Simulation summary

With PBE+D3(BJ), we obtain for CdCl2 in Fm-3m a cell volume of 276.0 Å³ and a number of formula units Z of 4.
With DFT-PBE, we obtain for LaAl$_4$ in I4/mmm a cell volume V of 213.2 Å³ and a number of atoms in the cell of 10.
With PET-OMAD-S (machine-learned potential), we obtain for Rb$_2$AuCuS$_2$ in C2/m a volume of the conventional unit cell of 372.6 Å³ and a number of formula units Z of 2.
Calculations on MgTi5 in P-6m2 with r2SCAN+SOC yield a unit-cell volume of 108.1 Å³ and a number of formula units Z of 1.
Calculations on ScMg$_2$Ni in Cmcm with DFT-r2SCAN yield a cell volume V (16 atoms) of 303.7 Å³.
With DFT-PBE, we obtain for InBSF$_4$ in F$\bar{4}$3m a volume of the unit cell of 375.8 Å³ and a number of atoms in the cell of 28.
With DFT-r2SCAN, we obtain for VRh$_4$CuGa$_2$ in P4/mmm a unit cell volume of 106.5 Å³, a number of atoms in the cell of 8 and a volume per atom of 13.31 Å³.
With PET-OMAD-S (machine-learned potential), we obtain for LaZnSi in P-6m2 a unit cell volume (Z = 1) of 64.87 Å³ and a volume per atom of 21.62 Å³.
Calculations on RbKH$_2$Cl$_4$ in I422 with SevenNet-0 (machine-learned potential) yield a conventional cell volume of 411.7 Å³ and a number of formula units Z of 2.
Calculations on Zn3Se2Te in P3m1 with DFT-HSE06 yield a conventional cell volume (6 atoms) of 150.4 Å³ and a volume per atom of 25.07 Å³.
Calculations on NiAl3O4(OH)4 in Pmn21 with r2SCAN+U yield a unit cell volume of 238.1 Å³ and a number of formula units Z of 2.
With DFT-r2SCAN, we obtain for Zr5Fe4Co in P4/mmm (remark: doubtful) a volume of the conventional unit cell (Z = 1) of 164.9 Å³.
With B3LYP, we obtain for ordered In$_{0.5}$Ga$_{1.5}$O$_3$ in Cm a unit cell volume (20 atoms) of 243.8 Å³.
Calculations on WGaI$_6$ in F$\bar{4}$3m with DFT-PBEsol yield a unit-cell volume (32 atoms) of 1255 Å³.
With DFT-r2SCAN, we obtain for Ni3Sn-type CrCo$_3$ a unit cell volume (8 atoms) of 88.72 Å³ and a volume per atom of 11.09 Å³.
With DFT (LDA), we obtain for Zr2InZn in P4/mmm a cell volume V of 75.69 Å³ and a number of formula units Z of 1.
With DFT-PBEsol, we obtain for HfTi$_2$Ni$_3$Sn$_3$ in Imm2 a unit cell volume of 314.5 Å³ and a number of atoms in the cell of 18.
With SevenNet-0 (machine-learned potential), we obtain for Al2AgCu4 in R3m a conventional cell volume (hexagonal axes) of 290.1 Å³ and a number of atoms in the cell of 21.
Calculations on SrAgSn$_6$ in P4/mmm with PET-MAD-S 1.6 (machine-learned potential) yield a cell volume (Z = 1) of 236.6 Å³.
With DFT-PBE, we obtain for GaSn in I-4m2 a cell volume V of 96.04 Å³ and a number of atoms in the cell of 4.
Calculations on ZnSiSe3 in Cm with rVV10 yield a unit cell volume of 492.7 Å³ and a number of atoms in the cell of 20.
With DFT-HSE06, we obtain for YCuZnAl in R3m a unit cell volume (hexagonal axes, Z = 3) of 228.0 Å³.
With PET-OMAD-S (machine-learned potential), we obtain for WTiRh$_3$Al$_7$ in P312 a unit cell volume (12 atoms) of 175.5 Å³.
Calculations on Fe4Si5Ge3 in C2 with DFT-r2SCAN yield a unit cell volume of 365.5 Å³ and a number of atoms in the cell of 24.
Calculations on Cd$_6$Se$_5$S in P31m with Stillinger-Weber (force field) yield a unit-cell volume of 326.3 Å³, a number of formula units Z of 1 and a volume per atom of 27.19 Å³.
With MS1, we obtain for Zn$_2$AlNO$_2$ in Cmc2$_1$ a unit-cell volume (Z = 4) of 274.7 Å³ and a volume per atom of 11.45 Å³.
With r2SCAN+U, we obtain for CdCrF$_6$ in R$\bar{3}$ a unit-cell volume (hexagonal axes, 24 atoms) of 319.4 Å³.
Calculations on NbWGeC$_3$ in P3m1 with PET-MAD-S 1.6 (machine-learned potential) yield a unit-cell volume of 78.22 Å³ and a number of atoms in the cell of 6.
Calculations on Nd10OSe14 in I41/acd with DFT-PBE yield a unit cell volume of 5176 Å³ and a number of formula units Z of 8.
With DFT-PBEsol, we obtain for LiAlS$_2$ in P$\bar{3}$m1 a unit cell volume (4 atoms) of 62.39 Å³.
Calculations on Al$_2$PAs in P2$_1$/m with DFT (LDA) yield a cell volume of 175.0 Å³ and a number of formula units Z of 2.
Calculations on HfGeO$_4$ in Cmmm with SevenNet-l3i5 (machine-learned potential) yield a unit cell volume of 134.7 Å³, a number of formula units Z of 2 and a volume per atom of 11.23 Å³.